DFT results

Formula & Symmetry & Method & Remark & Result \\
\hline
LaTaO$_{4}$(100) on top of SiGe(110) & - & r2SCAN+rVV10 & - & work of separation 1.05 J/m²; shortest distance across 1.73 Å; interface dipole -2.04 eV \\
CsTeF5 & Pnma & DFT (r2SCAN) & - & electron density of states mass 1.0 m_e; effective density of conduction states at 300 K 2.7e+19 per cm³; distance to the next conduction band 0.54 eV; hole mass 16 m_e; hole density of states mass 12 m_e; effective density of valence states at 300 K 1e+21 per cm³ \\
Lu7Ni2Te2 & Imm2 & DFT (r2SCAN) & - & formation energy -0.70 eV per atom \\
AgIO$_{2}$F$_{2}$ & Cmcm & r2SCAN+rVV10 & - & volume 16.2 Å³ per atom \\
Sc-Zr-Co-Zn compound ScZrCoZn & F-43m & WC & - & density of states within about 0.4 eV of the Fermi level 0.808 states/eV per atom \\
(NH$_{4}$)$_{3}$Ta$_{2}$(NH)$_{3}$Cl$_{7}$ & Cmcm & r2SCAN+rVV10 & - & electron mass (along c) 2.3 m_e; electron mass (along b) 3.2 m_e; electron mass (along a) 8.6 m_e \\
neptunium cobalt germanide NpCo$_{2}$Ge$_{2}$ & I4/mmm & DFT (PBEsol) & doubtful & density of states within about 0.2 eV of the Fermi level 1.912 states/eV per atom; largest spin moment on one atom 3.381 μB \\
KNi(CO3)2 & R-3 & r2SCAN+U & - & quadrupole coupling size (O) 6.50 MHz; highest NQR line (O) 1.87 MHz \\